At the r2SCAN meta-GGA level, triclinic Ta35WN18 (No. 1) shows a unit cell volume of 715.5 Å³ and a number of formula units Z of 1.
At the PET-OMat-S (machine-learned potential) level, orthorhombic WMo2 (No. 69) shows a unit cell volume (12 atoms) of 191.0 Å³ and a volume per atom of 15.92 Å³.
At the PET-OMat-S (machine-learned potential) level, orthorhombic La2Pt3Ag3 (No. 38) shows a unit cell volume of 346.6 Å³, a number of formula units Z of 2 and a volume per atom of 21.66 Å³.
According to DFT-LDA, tetragonal LaCuP2 (No. 119) has a unit cell volume (8 atoms) of 146.2 Å³.